Simulation summary

Calculations on Cl5 S2 Sb3 (I-43m) with DFT (r2SCAN) yield a calculated density of 4.14 g/cm^3, an energy above the lowest-energy combination of other phases of 168 meV per atom and a cohesion energy of 2.64 eV atom⁻¹. Calculations on Ba3Rh4Ge4 (I-43m) with DFT-PBEsol yield a calculated density of 7.81 g/cm^3 and a density of states at the Fermi level of 0.54 per eV per atom.